DFT results

crystal; space group; system; method; remark; result
Pt9Zn2In; P4/mmm; -; r²SCAN; -; "occupation n_5p per In atom 2.1; indium 5p band centre (filled states only, Fermi level at zero) -4.74 eV"
MgSbZr; P4/nmm; -; r²SCAN; -; B_0 74 GPa
MnFeZn4; P4/mmm; -0.8% uniaxial strain along [100]; r²SCAN; without LO-TO splitting; top zone-centre optical mode 239 cm^-1
Br₇Np₂Rb; Cmmm; -; r2SCAN+rVV10; -; magnetisation μ_0M 0.26 T